DFT results

Al4AsP3 in P-43m
functional: r²SCAN
formation enthalpy: -0.72 eV per atom